compound	symmetry	functional	unit cell volume (hexagonal axes) [Å³]	number of formula units Z
Li₄Ta₇TeO₂₂	R3̄, No. 148	r²SCANh	2450	6